{"compound": "Ag2 Ba2 Rh1", "space_group": "C2/m, monoclinic", "method": "r2SCAN", "distance to the convex hull [meV atom⁻¹]": 75, "cohesive energy (E_coh) [eV atom⁻¹]": 3.24, "N(E_F) [per eV per atom]": 0.48, "Sommerfeld parameter γ from the bare DOS at E_F [mJ/(mol K²)]": 5.65, "ρ [g/cm3]": 6.73}
{"compound": "L12 Hf3Al", "method": "r2SCAN", "distance to the convex hull [meV atom⁻¹]": 16, "cohesive energy (E_coh) [eV atom⁻¹]": 5.91, "N(E_F) [per eV per atom]": 0.80, "Sommerfeld parameter γ from the bare DOS at E_F [mJ/(mol K²)]": 7.56, "ρ [g/cm3]": 11.58, "formation enthalpy with spin-orbit coupling [eV atom⁻¹]": -0.241}
{"compound": "La2 Mg12 Pt7", "space_group": "P-6, hexagonal", "method": "r2SCAN", "distance to the convex hull [meV atom⁻¹]": 5, "cohesive energy (E_coh) [eV atom⁻¹]": 4.06, "N(E_F) [per eV per atom]": 0.39, "Sommerfeld parameter γ from the bare DOS at E_F [mJ/(mol K²)]": 19.3, "ρ [g/cm3]": 7.73, "formation enthalpy with spin-orbit coupling [eV atom⁻¹]": -0.783}
{"compound": "Fe1 Pd1", "space_group": "Pmma, orthorhombic", "method": "r2SCAN", "distance to the convex hull [meV atom⁻¹]": 44, "cohesive energy (E_coh) [eV atom⁻¹]": 4.46, "N(E_F) [per eV per atom]": 0.62, "Sommerfeld parameter γ from the bare DOS at E_F [mJ/(mol K²)]": 2.94, "ρ [g/cm3]": 9.77}
{"compound": "Co2 Ni8 Pt1", "space_group": "C2/m, monoclinic", "method": "r2SCAN", "distance to the convex hull [meV atom⁻¹]": 14, "cohesive energy (E_coh) [eV atom⁻¹]": 4.79, "N(E_F) [per eV per atom]": 0.99, "Sommerfeld parameter γ from the bare DOS at E_F [mJ/(mol K²)]": 25.6, "ρ [g/cm3]": 10.7, "formation enthalpy with spin-orbit coupling [eV atom⁻¹]": -0.029}
{"compound": "In4 La1 Mn1", "space_group": "Pmma, orthorhombic", "method": "r2SCAN", "distance to the convex hull [meV atom⁻¹]": 75, "cohesive energy (E_coh) [eV atom⁻¹]": 3.13, "N(E_F) [per eV per atom]": 0.33, "Sommerfeld parameter γ from the bare DOS at E_F [mJ/(mol K²)]": 4.68, "ρ [g/cm3]": 7.38}
{"compound": "Al4 Co1 Y1", "space_group": "Pmma, orthorhombic", "method": "r2SCAN", "distance to the convex hull [meV atom⁻¹]": 5, "cohesive energy (E_coh) [eV atom⁻¹]": 4.38, "N(E_F) [per eV per atom]": 0.29, "Sommerfeld parameter γ from the bare DOS at E_F [mJ/(mol K²)]": 4.14, "ρ [g/cm3]": 4.20}
{"compound": "Sc2ZrAg", "space_group": "Imm2", "method": "r2SCAN", "distance to the convex hull [meV atom⁻¹]": 101, "cohesive energy (E_coh) [eV atom⁻¹]": 4.20, "N(E_F) [per eV per atom]": 0.71, "Sommerfeld parameter γ from the bare DOS at E_F [mJ/(mol K²)]": 6.72, "ρ [g/cm3]": 5.49}